Computed values

- Al1 Ca2 In8 (space group P4/mmm): r²SCAN K_0 44 GPa